Computed values

Q: What does r²SCAN + spin-orbit coupling give for electrons in MgAl2Se4 [R-3m]?
A: The maximum power factor divided by relaxation time at 300 K is 24 ×10¹⁰ W/(m K² s), the maximum power factor divided by relaxation time at 600 K is 68 ×10¹⁰ W/(m K² s) and the maximum power factor divided by relaxation time at 900 K is 110 ×10¹⁰ W/(m K² s).

Q: What does HSE06 + spin-orbit coupling give for conduction electrons in tetragonal Bi2OSe2 [P4/nmm]?
A: The maximum power factor divided by relaxation time at 300 K is 15 ×10¹⁰ W/(m K² s), the maximum power factor divided by relaxation time at 600 K is 27 ×10¹⁰ W/(m K² s) and the maximum power factor divided by relaxation time at 900 K is 41 ×10¹⁰ W/(m K² s).

Q: What does HSE06 + spin-orbit coupling give for conduction electrons in defect chalcopyrite Al2CdSe4 [I-4]?
A: The maximum PF/τ at 900 K with a Seebeck coefficient of at least 100 μV/K in magnitude is 9.6 ×10¹⁰ W/(m K² s).

Task: estimate the HSE06 + spin-orbit coupling result for conduction electrons in tetragonal Bi2Pd4Zr3Sb2 [I-42m].
Answer: maximum power factor divided by relaxation time at 300 K 12 ×10¹⁰ W/(m K² s), maximum power factor divided by relaxation time at 600 K 36 ×10¹⁰ W/(m K² s) and maximum power factor divided by relaxation time at 900 K 61 ×10¹⁰ W/(m K² s)

Task: estimate the r²SCAN + spin-orbit coupling result for holes in cubic AlIrFeHf [F-43m] (remark: The undoped crystal's own electrons and holes change the coefficient by 10 μV/K or more up to 10¹⁹ per cm³ at 600 K and up to 10²⁰ at 900 K, and the second set's often at heavier doping and lower temperature too. Those values hang on the gap, and on giving electrons and holes the same relaxation time. HSE06 gives these bands a gap of 1.40 eV).
Answer: maximum power factor divided by relaxation time at 300 K 6.3 ×10¹⁰ W/(m K² s), maximum power factor divided by relaxation time at 600 K 22 ×10¹⁰ W/(m K² s) and maximum power factor divided by relaxation time at 900 K 47 ×10¹⁰ W/(m K² s)

Q: What does r²SCAN + spin-orbit coupling give for conduction electrons in hexagonal HfBaSi3O9 [P-6c2]?
A: The maximum PF/τ at 300 K with a Seebeck coefficient of at least 100 μV/K in magnitude is 3.4 ×10¹⁰ W/(m K² s).

Task: estimate the r²SCAN + spin-orbit coupling result for conduction electrons in orthorhombic HgAg2GeTe2S2 [Fmm2] (remark: The undoped crystal's own electrons and holes change the coefficient by 10 μV/K or more up to 10¹⁸ per cm³ at 300 K, up to 10¹⁹ at 600 K and up to 10²⁰ at 900 K, and the second set's often at heavier doping and lower temperature too. Those values hang on the overlap, and on giving electrons and holes the same relaxation time. r2SCAN can close a real gap. HSE06 gives these bands a gap of 0.43 eV).
Answer: maximum PF/τ at 600 K with a Seebeck coefficient of at least 100 μV/K in magnitude 9.1 ×10¹⁰ W/(m K² s) and maximum PF/τ at 900 K with a Seebeck coefficient of at least 100 μV/K in magnitude 23 ×10¹⁰ W/(m K² s)

Q: What does HSE06 + spin-orbit coupling give for electrons in In2Si2O7 [C2/m]?
A: The maximum power factor divided by relaxation time at 300 K is 2.6 ×10¹⁰ W/(m K² s), the maximum power factor divided by relaxation time at 600 K is 7.1 ×10¹⁰ W/(m K² s) and the maximum power factor divided by relaxation time at 900 K is 13 ×10¹⁰ W/(m K² s).

Q: What does HSE06 + spin-orbit coupling give for holes in BaAu2SnSeS3 [P1]?
A: The maximum power factor divided by relaxation time at 300 K is 3.6 ×10¹⁰ W/(m K² s), the maximum power factor divided by relaxation time at 600 K is 9.3 ×10¹⁰ W/(m K² s) and the maximum power factor divided by relaxation time at 900 K is 16 ×10¹⁰ W/(m K² s).

Q: What does r²SCAN + spin-orbit coupling give for conduction electrons in olivine-type GaYCaO4?
A: The maximum power factor divided by relaxation time at 300 K is 2.8 ×10¹⁰ W/(m K² s), the maximum power factor divided by relaxation time at 600 K is 7.7 ×10¹⁰ W/(m K² s) and the maximum power factor divided by relaxation time at 900 K is 14 ×10¹⁰ W/(m K² s).

Task: estimate the r²SCAN + spin-orbit coupling result for conduction electrons in wurtzite InN [P6_3mc] (remark: The undoped crystal's own electrons and holes change the coefficient by 10 μV/K or more up to 10¹⁸ per cm³ at 600 K and up to 10¹⁹ at 900 K, and the second set's often at heavier doping and lower temperature too. Those values hang on the gap, and on giving electrons and holes the same relaxation time. r2SCAN usually makes a gap too narrow. HSE06 gives these bands a gap of 0.68 eV).
Answer: maximum PF/τ at 300 K with a Seebeck coefficient of at least 100 μV/K in magnitude 0.39 ×10¹⁰ W/(m K² s)

Q: What does HSE06 + spin-orbit coupling give for conduction electrons in rhombohedral ZrPbO3 [R-3c]?
A: The maximum power factor divided by relaxation time at 300 K is 11 ×10¹⁰ W/(m K² s), the maximum power factor divided by relaxation time at 600 K is 32 ×10¹⁰ W/(m K² s) and the maximum power factor divided by relaxation time at 900 K is 55 ×10¹⁰ W/(m K² s).

Q: What does r²SCAN + spin-orbit coupling give for electrons in Rh2(SO4)3 [R-3] (remark: The electrons are so heavy that they may hop rather than move in bands, which the calculation assumes)?
A: The maximum power factor divided by relaxation time at 300 K is 8.9 ×10¹⁰ W/(m K² s), the maximum power factor divided by relaxation time at 600 K is 8.2 ×10¹⁰ W/(m K² s) and the maximum power factor divided by relaxation time at 900 K is 7.4 ×10¹⁰ W/(m K² s).

Task: estimate the r²SCAN + spin-orbit coupling result for conduction electrons in tetragonal Ba3SiS5 [I4/mcm].
Answer: maximum power factor divided by relaxation time at 300 K 8.1 ×10¹⁰ W/(m K² s), maximum power factor divided by relaxation time at 600 K 21 ×10¹⁰ W/(m K² s) and maximum power factor divided by relaxation time at 900 K 32 ×10¹⁰ W/(m K² s)

Q: What does r²SCAN + spin-orbit coupling give for electrons in Sr3Ga2N4 [C2/c]?
A: The maximum power factor divided by relaxation time at 300 K is 2.0 ×10¹⁰ W/(m K² s), the maximum power factor divided by relaxation time at 600 K is 8.3 ×10¹⁰ W/(m K² s) and the maximum power factor divided by relaxation time at 900 K is 18 ×10¹⁰ W/(m K² s).

Task: estimate the r²SCAN + spin-orbit coupling result for electrons in CdGaPS [R3m].
Answer: maximum power factor divided by relaxation time at 300 K 1.4 ×10¹⁰ W/(m K² s), maximum power factor divided by relaxation time at 600 K 9.6 ×10¹⁰ W/(m K² s) and maximum power factor divided by relaxation time at 900 K 27 ×10¹⁰ W/(m K² s)

Task: estimate the r²SCAN + spin-orbit coupling result for holes in orthorhombic MgBa2As2 [Cmc2_1] (remark: The undoped crystal's own electrons and holes change the coefficient by 10 μV/K or more up to 10¹⁸ per cm³ at 900 K, and the second set's often at heavier doping and lower temperature too. Those values hang on the gap, and on giving electrons and holes the same relaxation time. r2SCAN usually makes a gap too narrow. HSE06 gives these bands a gap of 1.40 eV).
Answer: maximum PF/τ at 300 K with a Seebeck coefficient of at least 100 μV/K in magnitude 4.1 ×10¹⁰ W/(m K² s)

Task: estimate the HSE06 + spin-orbit coupling result for holes in monoclinic BiAg2LaS4 [P2/m].
Answer: maximum power factor divided by relaxation time at 300 K 26 ×10¹⁰ W/(m K² s), maximum power factor divided by relaxation time at 600 K 61 ×10¹⁰ W/(m K² s) and maximum power factor divided by relaxation time at 900 K 86 ×10¹⁰ W/(m K² s)

Q: What does r²SCAN + spin-orbit coupling give for conduction electrons in half-Heusler SnIrNb (remark: The undoped crystal's own electrons and holes change the coefficient by 10 μV/K or more up to 10¹⁸ per cm³ at 900 K, and the second set's often at heavier doping and lower temperature too. Those values hang on the gap, and on giving electrons and holes the same relaxation time. HSE06 gives these bands a gap of 1.24 eV)?
A: The maximum power factor divided by relaxation time at 300 K is 7.4 ×10¹⁰ W/(m K² s), the maximum power factor divided by relaxation time at 600 K is 20 ×10¹⁰ W/(m K² s) and the maximum power factor divided by relaxation time at 900 K is 42 ×10¹⁰ W/(m K² s).

Q: What does r²SCAN + spin-orbit coupling give for holes in wurtzite-stannite SnHgAg2S4 (remark: The undoped crystal's own electrons and holes change the coefficient by 10 μV/K or more up to 10¹⁹ per cm³ at 600 K and up to 10¹⁹ at 900 K, and the second set's often at heavier doping and lower temperature too. Those values, of which some even have their sign reversed, hang on the gap, and on giving electrons and holes the same relaxation time. r2SCAN usually makes a gap too narrow. HSE06 gives these bands a gap of 1.04 eV)?
A: The maximum power factor divided by relaxation time at 300 K is 7.8 ×10¹⁰ W/(m K² s), the maximum power factor divided by relaxation time at 600 K is 25 ×10¹⁰ W/(m K² s) and the maximum power factor divided by relaxation time at 900 K is 40 ×10¹⁰ W/(m K² s).

Task: estimate the r²SCAN + spin-orbit coupling result for conduction electrons in rhombohedral ordered MgSe0.75S0.25 [R3m].
Answer: maximum PF/τ at 300 K with a Seebeck coefficient of at least 100 μV/K in magnitude 2.0 ×10¹⁰ W/(m K² s) and maximum PF/τ at 600 K with a Seebeck coefficient of at least 100 μV/K in magnitude 5.7 ×10¹⁰ W/(m K² s)

Q: What does r²SCAN + spin-orbit coupling give for holes in tetragonal Ca2OTe [P4/nmm]?
A: The maximum power factor divided by relaxation time at 300 K is 9.6 ×10¹⁰ W/(m K² s), the maximum power factor divided by relaxation time at 600 K is 20 ×10¹⁰ W/(m K² s) and the maximum power factor divided by relaxation time at 900 K is 31 ×10¹⁰ W/(m K² s).

Task: estimate the r²SCAN + spin-orbit coupling result for electrons in Na2PdC2 [P-3m1] (remark: The undoped crystal's own electrons and holes change the coefficient by 10 μV/K or more up to 10¹⁸ per cm³ at 900 K, and the second set's often at heavier doping and lower temperature too. Those values hang on the gap, and on giving electrons and holes the same relaxation time. r2SCAN usually makes a gap too narrow. HSE06 gives these bands a gap of 1.49 eV).
Answer: maximum power factor divided by relaxation time at 300 K 8.0 ×10¹⁰ W/(m K² s), maximum power factor divided by relaxation time at 600 K 22 ×10¹⁰ W/(m K² s) and maximum power factor divided by relaxation time at 900 K 39 ×10¹⁰ W/(m K² s)

Task: estimate the HSE06 + spin-orbit coupling result for holes in orthorhombic Y2BaO4 [Cmcm].
Answer: maximum power factor divided by relaxation time at 300 K 21 ×10¹⁰ W/(m K² s), maximum power factor divided by relaxation time at 600 K 31 ×10¹⁰ W/(m K² s) and maximum power factor divided by relaxation time at 900 K 32 ×10¹⁰ W/(m K² s)